DFT results

r²SCAN run on Lu₂WO₆ [P2/c, no. 13], (101̄) face, terminated by 2 O, with W beneath finished: calculated surface bandgap Eg = 2.56 eV
r2SCAN+rVV10 run on BaMg₂Sb₂ [I4/mmm, no. 139], (101) face, terminated by half a plane of Ba, with Mg beneath finished: calculated surface bandgap Eg = 0.68 eV
r²SCAN run on ordered Mg₀.₇₅Cd₀.₂₅O [Pmn2₁, no. 31], (010) face, MgCdO-terminated, with O beneath finished: calculated surface bandgap Eg = 2.35 eV
r²SCAN run on strontium metagermanate [P1̄, no. 2], (010) face, terminated by 3 O, with 2 Sr beneath finished: calculated surface bandgap Eg = 3.99 eV
r²SCAN run on triclinic CuWO4 [P-1], (100) surface, ending in half a plane of Cu over 2 O, 2 O, W, W, 2 O, 2 O and 2 Cu finished: calculated surface bandgap Eg = 1.03 eV
r²SCAN run on GaAlO₃ [R32, no. 155], (011̄2) face, terminated by 2 O, with GaAl beneath finished: calculated surface bandgap Eg = 3.95 eV
r²SCAN run on Ba₂Nb₆O₁₅(TeO₃)₂ [C2/m, no. 12], (001) face, terminated by half a plane of O, with Ba beneath finished: calculated surface bandgap Eg = 2.74 eV
r2SCAN+U run on Ni₃Mo₂O₈(TeO₃) [C2/m, no. 12], (110) face, O-terminated, with Ni, O (out of MoO₂), MoO (out of MoO₂), O and O beneath finished: calculated surface bandgap Eg = 2.85 eV
r²SCAN run on Li₂SeO₄·H₂O [P2₁, no. 4], (101̄) face, H-terminated, with H, half a plane of O and LiO beneath finished: calculated surface bandgap Eg = 5.10 eV
r²SCAN run on Cu₄TiTe₄ [I4̄2m, no. 121], (001) face, Cu-terminated, with 2 Te beneath finished: calculated surface bandgap Eg = 1.08 eV
r²SCAN run on Ba₂H₃I [P3̄m1, no. 164], (0001) face, terminated by half a plane of I, with Ba beneath finished: calculated surface bandgap Eg = 2.58 eV
r²SCAN run on ScAlN2 [Pmc21], (110) surface, ending in ScAlN2 over ScAlN2 finished: calculated surface bandgap Eg = 2.46 eV
r²SCAN run on lutetium orthoniobate [P2/c, no. 13], (001) face, O-terminated, with O and LuNb beneath finished: calculated surface bandgap Eg = 3.67 eV